DFT results

Al3Pt12Sb in P4/mmm, 121Sb Mössbauer effect; r2SCAN; isomer shift (IS) at the Sb site relative to InSb 0.27 mm/s; nuclear quadrupole coupling constant of antimony -2.81 mm/s; zz component of the Sb electric-field-gradient tensor in its principal axis system 6.42 ×10²¹ V/m²; EFG asymmetry (Sb) 0.00
BaFe2IrO6(O2) in C2/m; r2SCAN+U; Ba 5p PDOS per atom integrated over occupied states 5.9; centre of gravity of the occupied Ba 5p states with respect to the Fermi energy -11.58 eV; Fe 3d PDOS per atom integrated over occupied states 5.7; centre of gravity of the occupied Fe 3d states with respect to the Fermi energy -6.32 eV; Ir 5d PDOS per atom integrated over occupied states 6.1; centre of gravity of the occupied Ir 5d states with respect to the Fermi energy -5.32 eV